With r²SCAN, we obtain for hexagonal HfFe6P4 (space group P-6m2) a Fermi-level DOS projected onto Hf 5d orbitals (per eV per Hf atom) of 0.12, a Fermi-level DOS projected onto Fe 3d orbitals (per eV per Fe atom) of 0.27 and a Fermi-level DOS projected onto P 3p orbitals (per eV per P atom) of 0.035. Calculations on tetragonal MgRuAl (space group I4mm) with r²SCAN yield a Fermi-level DOS projected onto Ru 4d orbitals (per eV per Ru atom) of 0.50 and a Fermi-level DOS projected onto Al 3p orbitals (per eV per Al atom) of 0.34. With r²SCAN, we obtain for tetragonal Ca5Zn2Ga (space group I4/mcm) a Fermi-level DOS projected onto Ca 3d orbitals (per eV per Ca atom) of 0.51, a Fermi-level DOS projected onto Zn 3d orbitals (per eV per Zn atom) of 0.006, a Fermi-level DOS projected onto Ga 4s orbitals (per eV per Ga atom) of 0.009 and a Fermi-level DOS projected onto Ga 4p orbitals (per eV per Ga atom) of 0.44. With r²SCAN, we obtain for tetragonal Mg5PtAu4 (space group P4/mmm) a Fermi-level DOS projected onto Pt 5d orbitals (per eV per Pt atom) of 0.25 and a Fermi-level DOS projected onto Au 5d orbitals (per eV per Au atom) of 0.046. Calculations on triclinic Y4FeSn (space group P-1) with r²SCAN yield a Fermi-level DOS projected onto Y 4d orbitals (per eV per Y atom) of 0.51, a Fermi-level DOS projected onto Fe 3d orbitals (per eV per Fe atom) of 0.14, a Fermi-level DOS projected onto Sn 5s orbitals (per eV per Sn atom) of 0.013 and a Fermi-level DOS projected onto Sn 5p orbitals (per eV per Sn atom) of 0.15. With r²SCAN, we obtain for Sc4Ir5Al (space group P4/mmm) a Fermi-level DOS projected onto Sc 3d orbitals (per eV per Sc atom) of 0.044, a Fermi-level DOS projected onto Ir 5d orbitals (per eV per Ir atom) of 0.22 and a Fermi-level DOS projected onto Al 3p orbitals (per eV per Al atom) of 0.090. Calculations on hexagonal Sc3Ru3Ge2P (space group P-62m) with r²SCAN yield a Fermi-level DOS projected onto Sc 3d orbitals (per eV per Sc atom) of 0.31, a Fermi-level DOS projected onto Ru 4d orbitals (per eV per Ru atom) of 0.64, a Fermi-level DOS projected onto Ge 4s orbitals (per eV per Ge atom) of 0.008, a Fermi-level DOS projected onto Ge 4p orbitals (per eV per Ge atom) of 0.19 and a Fermi-level DOS projected onto P 3p orbitals (per eV per P atom) of 0.083. Calculations on orthorhombic HfNi2B4 (space group Immm) with r²SCAN yield a Fermi-level DOS projected onto Hf 5d orbitals (per eV per Hf atom) of 0.33, a Fermi-level DOS projected onto Ni 3d orbitals (per eV per Ni atom) of 0.77 and a Fermi-level DOS projected onto B 2p orbitals (per eV per B atom) of 0.20. Calculations on monoclinic YPd4Pt (space group C2/m) with r²SCAN yield a Fermi-level DOS projected onto Y 4d orbitals (per eV per Y atom) of 0.13, a Fermi-level DOS projected onto Pd 4d orbitals (per eV per Pd atom) of 0.32 and a Fermi-level DOS projected onto Pt 5d orbitals (per eV per Pt atom) of 0.56. With r²SCAN, we obtain for Li2HfPd2 (space group I4/mmm) a Fermi-level DOS projected onto Hf 5d orbitals (per eV per Hf atom) of 0.86 and a Fermi-level DOS projected onto Pd 4d orbitals (per eV per Pd atom) of 0.16. Calculations on orthorhombic CaPd4B (space group Pnma) with r²SCAN yield a Fermi-level DOS projected onto Ca 3d orbitals (per eV per Ca atom) of 0.17, a Fermi-level DOS projected onto Pd 4d orbitals (per eV per Pd atom) of 0.17 and a Fermi-level DOS projected onto B 2p orbitals (per eV per B atom) of 0.28. With r²SCAN, we obtain for orthorhombic Zr2TiGa2 (space group Immm) a Fermi-level DOS projected onto Zr 4d orbitals (per eV per Zr atom) of 0.74, a Fermi-level DOS projected onto Ti 3d orbitals (per eV per Ti atom) of 1.00, a Fermi-level DOS projected onto Ga 4s orbitals (per eV per Ga atom) of 0.014 and a Fermi-level DOS projected onto Ga 4p orbitals (per eV per Ga atom) of 0.20. With r²SCAN, we obtain for orthorhombic BaAg3Al2 (space group Cmcm) a Fermi-level DOS projected onto Ba 5d orbitals (per eV per Ba atom) of 0.88, a Fermi-level DOS projected onto Ag 4d orbitals (per eV per Ag atom) of 0.057 and a Fermi-level DOS projected onto Al 3p orbitals (per eV per Al atom) of 0.48. Calculations on monoclinic CuBi2 (space group C2/m) with r2SCAN+rVV10 yield a Fermi-level DOS projected onto Cu 3d orbitals (per eV per Cu atom) of 0.10, a Fermi-level DOS projected onto Bi 6s orbitals (per eV per Bi atom) of 0.027 and a Fermi-level DOS projected onto Bi 6p orbitals (per eV per Bi atom) of 0.47. Calculations on orthorhombic Nb2CoPt5 (space group Amm2) with r²SCAN yield a Fermi-level DOS projected onto Nb 4d orbitals (per eV per Nb atom) of 0.58, a Fermi-level DOS projected onto Co 3d orbitals (per eV per Co atom) of 0.39 and a Fermi-level DOS projected onto Pt 5d orbitals (per eV per Pt atom) of 0.20. Calculations on Y2Pt4InAl (space group P-3m1) with r²SCAN yield a Fermi-level DOS projected onto Y 4d orbitals (per eV per Y atom) of 0.57, a Fermi-level DOS projected onto Pt 5d orbitals (per eV per Pt atom) of 0.19, a Fermi-level DOS projected onto In 5s orbitals (per eV per In atom) of 0.050, a Fermi-level DOS projected onto In 5p orbitals (per eV per In atom) of 0.64 and a Fermi-level DOS projected onto Al 3p orbitals (per eV per Al atom) of 0.70.